## Al2GeCl8 (space group C2/m, no. 12)
r²SCAN+rVV10 shifted to the HSE06 gap results
refractive index at 589 nm for light polarized along b: 1.78
refractive index n for 589 nm light polarised at 40° to the c axis: 1.85
index of refraction at 34° to the a-axis for a wavelength of 589 nm: 1.88

## Cd3BeS4 (space group I-42m, no. 121)
r²SCAN+rVV10 with the gap of HSE06, with independent particles results
k_film(633 nm): 0.00
film n at 633 nm: 2.40

## PdAuNiSn2 (space group P3m1, no. 156)
DFT (PBEsol) results
lowest ω_opt(Γ) (< 0 if imaginary): 61.20 1/cm

## Ti6AgSn (space group P-6m2, no. 187)
DFT (r2SCAN) results
rigidity modulus: 39.7 GPa
Young's modulus E: 106 GPa
Poisson's ratio (μ): 0.34
density: 6.02 g/cm³
incompressibility K: 110 GPa
universal elastic anisotropy index: 0.57

## ScAl3N4 (space group Cm, no. 8)
DFT (r2SCAN) results
maximum Pockels coefficient r_max: 2.08 pm/V
largest EO figure of merit n³r: 21.9 pm/V
max. EO figure of merit n³r/ε_r (ε_r parallel to the field): 2.36 pm/V

## Cs2HgNpBr6 (space group Pmmn)
r²SCAN+U results
distance between the nearest neptunium and bromine atoms: 2.76 Å
distance between the nearest mercury and bromine atoms: 3.63 Å
distance between the nearest cesium and bromine atoms: 3.66 Å

## KLa2NbO6 (space group C2/m, no. 12)
DFT (r2SCAN) results
B/G: 2.10
longitudinal wave speed c_L: 5.51 km/s
shear wave velocity: 2.98 km/s
average elastic wave velocity v_m: 3.32 km/s
Debye characteristic temperature: 394 K
κ_L,min: 1.0 W/m·K

## In7Te10 (space group R32, no. 155), Cd_In defect
the study of a defect in HSE06 (with r²SCAN+rVV10's lattice and size correction) results
donor level below the CBM (HSE06): 1.14 eV
HSE06 acceptor ionisation energy of the defect, measured from the top of the valence band: 0.64 eV
deepest defect level from the nearest band edge (HSE06): 0.64 eV

## AgZn2I5 (space group P1)
DFT (r2SCAN) results
cell volume per atom: 38 Å³ per atom

## thallium hexafluoroantimonate (space group R-3m, no. 166)
G0W0+BSE results
ground-state direct-exciton binding energy: 2.083 eV
energy of the lowest optically active exciton: 6.451 eV
n(589 nm) with excitonic effects: 1.563

## Ta4C (space group I41/amd, no. 141)
hybrid DFT (HSE06) results
electronic density of states near the Fermi level (within about 0.2 eV): 0.310 states/eV per atom

## Cd5TeS4 (space group I-4m2), F on Te's site, in the growth that favours it most
r²SCAN+rVV10 with HSE06 band edges results
remark: further charges may be stable
defect formation energy of the +1 charge state for E_F at the valence band edge: -0.12 eV
defect formation energy of the -1 charge state for E_F at the valence band edge: 1.89 eV

## BiGaTe (space group Cm, no. 8), Br_Te defect, Wyckoff site 2a, (x, y, z) = (0.25, 0, 0.68), atomic chemical potentials minimizing the defect formation energy
r²SCAN+rVV10 with HSE06 band edges results
remark: further charges may be stable
defect formation energy of the +1 charge state for E_F at the valence band edge: -0.06 eV
defect formation energy of the 0 charge state for E_F at the valence band edge: 1.25 eV

## Mn4Co8Ga3As (space group R-3m, no. 166)
DFT (r2SCAN) results
saturation magnetization: 1.19 T
spin polarization at the Fermi level: 47 %

## MgTiRhAl (space group F-43m), on the lattice of MgTiRhGa
DFT (PBEsol) results
calculated minimum direct energy gap: 1.374 eV

## LiSr2Ge3 (space group Fmmm, no. 69)
HSE06 with spin–orbit coupling results
thermoelectric power of the undoped crystal at 300 K: -4 uV/K
thermoelectric power of the undoped crystal at 600 K: -13 uV/K
thermoelectric power of the undoped crystal at 900 K: -22 uV/K

## Fe2NbSn (space group Fm-3m, no. 225)
DFT (r2SCAN) results
plasma energy ħω_p: 3.61 eV
root mean square (RMS) electron velocity on the Fermi surface: 4.39 ×10⁵ m/s
product of resistivity and mean free path: 17.7 ×10⁻¹⁶ Ω m²

## Sc2NF (space group R-3m)
DFT (r2SCAN) results
formation enthalpy: -2.3 eV/atom

## LiCaCuS2 (space group P3m1, no. 156)
DFT (r2SCAN) results
formation enthalpy: -1.5 eV/atom

## Mo3Nb on amorphous ZrO2
DFT (r2SCAN) results
remark: a learned potential made the glass
work function Φ of the detached electrode: 3.985 eV
unrelaxed interfacial separation energy per unit area: 3.031 J m-2

## Rb2NaAsBr2Cl4 (space group I4/mmm, no. 139), at the lattice parameters of Cs2NaAsBr2Cl4
MS-B86bl results
calculated energy band gap: 3.1 eV

## CuAlTeSe (space group Cc, no. 9), N_Te defect, at the allowed chemical potentials that minimize its formation energy
r²SCAN with HSE06 band edges results
defect formation energy of the 0 charge state for E_F at the valence band edge: 3.17 eV
defect formation energy of the -1 charge state for E_F at the valence band edge: 3.24 eV

## h-boron nitride (space group P63/mmc, no. 194), nearest-neighbor C_N–Be_B pair
hybrid DFT (HSE06) results
magnetic moment (q = +1): 1 μB
magnetic moment (q = -1): 1 μB
magnetic moment (q = -2): 0 μB

## PtSe2 on PbI2
r²SCAN+rVV10 with HSE06 band edges results
conduction band offset ΔE_c (positive if lower in PbI2): 0.173 eV